{"compound": "tetragonal ordered Mg0.5Zn0.5Te", "space_group": "P-4m2", "system": "+1% biaxial strain in the (100) plane", "method": "PET-OMat-S (machine-learned potential)", "V/N [Å3/atom]": 32}
{"compound": "monoclinic CrP4Ta", "space_group": "Cm", "method": "r²SCAN", "V/N [Å3/atom]": 15}
{"compound": "ZrVO4", "space_group": "C2/m", "method": "r2SCAN+U", "V/N [Å3/atom]": 13}
{"compound": "InSbTe3", "space_group": "Cmc21", "method": "r2SCAN+D3(BJ)", "V/N [Å3/atom]": 33}
{"compound": "AlBN2", "space_group": "R3m", "method": "SOGGA11", "V/N [Å3/atom]": 8}
{"compound": "Pb5Cu2Cl12", "space_group": "C2/m", "method": "r2SCAN+rVV10", "V/N [Å3/atom]": 27}
{"compound": "orthorhombic CdMg2S3", "space_group": "Fdd2", "method": "r²SCAN", "V/N [Å3/atom]": 24}
{"compound": "C28H22Cl2N4O8Re2", "space_group": "P-1", "method": "r2SCAN+rVV10", "V/N [Å3/atom]": 11}